Calculated properties

At the G₀W₀@r²SCAN (with r²SCAN's spin-orbit coupling added) level, orthorhombic Lu2Se2S (space group Immm, orthorhombic) shows a computed direct bandgap Eg,dir (G0W0 with SOC) of 2.70 eV and a computed minimum direct gap minus fundamental gap from G0W0 with spin-orbit coupling of 0.54 eV.

According to G₀W₀@r²SCAN, aluminum nitride has a computed direct bandgap Eg,dir (G0W0 with SOC) of 6.37 eV and a computed minimum direct gap minus fundamental gap from G0W0 with spin-orbit coupling of 0.00 eV.

According to G₀W₀@r²SCAN (with r²SCAN's spin-orbit coupling added), orthorhombic strontium zirconate (space group Pnma, orthorhombic) has a computed direct bandgap Eg,dir (G0W0 with SOC) of 5.93 eV and a computed minimum direct gap minus fundamental gap from G0W0 with spin-orbit coupling of 0.03 eV.

At the G₀W₀@r²SCAN (with r²SCAN's spin-orbit coupling added) level, Li2SrSnO4 (space group I-42m) shows a computed direct bandgap Eg,dir (G0W0 with SOC) of 5.39 eV and a computed minimum direct gap minus fundamental gap from G0W0 with spin-orbit coupling of 0.00 eV.